With r²SCAN, we obtain for the Ba-Mg-Ir-Ga compound Ba2MgIr2Ga (No. 72) a maximum ρλ over the transport axes of 85.6 ×10⁻¹⁶ Ω m².
With r²SCAN, we obtain for the (1 0 1) surface plane of BaLa2MnS5 (barium lanthanum manganese sulfide) (No. 140) (outermost layer La, subsurface S, from the bulk band edges) a surface electron affinity χ of 2.5 eV.
With r²SCAN, we obtain for MnSi2 (I4/mmm) an enthalpy of formation of -0.2 eV per atom.
Calculations on Mg2CdSe3 (magnesium cadmium selenide) (No. 9) with r2SCAN+rVV10 yield a volume per atom of 27 Å³ per atom.
Calculations on Na2NpVO6 (sodium neptunium vanadium oxide) (No. 12) with r²SCAN yield an enthalpy of formation of -2.6 eV per atom.
With r²SCAN, we obtain for SrNiRhAs2 (I-4m2) a maximum ρλ over the transport axes of 26.7 ×10⁻¹⁶ Ω m².
Calculations on Ta2NiRu5B2 (tantalum nickel ruthenium boride) (No. 127) with r²SCAN yield a total DOS at the Fermi energy calculated with SOC of 0.44 per eV per atom and an E_coh (SOC) of 6.68 eV per atom.
With r²SCAN, we obtain for ZrTiSi (zirconium titanium silicide) (No. 69) a bulk modulus K of 134 GPa.